Computed values

A vacant Pd site (Va_Pd) in PdP2O6 (space group C2/c, monoclinic) (optimal growth conditions for forming the defect) was studied in r2SCAN with HSE06 band edges (remark: The perfect crystal gains by a distortion that a defect or a carrier set off in another calculation, so it is probably unstable at 0 K, and these numbers are for the undistorted form), where its formation energy with Fermi level at valence band top (charge 0) equals 4.37 eV, its formation energy with Fermi level at valence band top (charge -1) equals 4.70 eV and its formation energy with Fermi level at valence band top (charge -2) equals 6.60 eV.